Calculated properties

Q: What does r2SCAN meta-GGA give for HfTi3Zn2 (P4/mmm, No. 123)?
A: The energy above the hull (EAH) is 53 meV/atom, the E_coh is 4.03 eV per atom, the DOS at the Fermi level is 0.82 per eV per atom, the unrenormalised electronic heat capacity coefficient is 11.64 mJ/(mol K²), the ρ is 7.40 g/cm3 and the formation enthalpy with spin-orbit coupling is -0.136 eV per atom.

Task: estimate the r2SCAN meta-GGA result for Y2Co12P7 (P-6, No. 174).
Answer: energy above the hull (EAH) 0.0 meV/atom, E_coh 4.95 eV per atom, DOS at the Fermi level 0.33 per eV per atom, unrenormalised electronic heat capacity coefficient 16.2 mJ/(mol K²) and ρ 7.34 g/cm3

Task: estimate the r2SCAN meta-GGA result for Mn2CrVSe6 (R3).
Answer: energy above the hull (EAH) 49 meV/atom, E_coh 3.79 eV per atom, DOS at the Fermi level 0.40 per eV per atom, unrenormalised electronic heat capacity coefficient 9.4 mJ/(mol K²) and ρ 5.55 g/cm3

Task: estimate the r2SCAN meta-GGA result for Sc3ZrZn8 (P3m1).
Answer: energy above the hull (EAH) 26 meV/atom, E_coh 2.84 eV per atom, DOS at the Fermi level 0.57 per eV per atom, unrenormalised electronic heat capacity coefficient 16.0 mJ/(mol K²) and ρ 6.26 g/cm3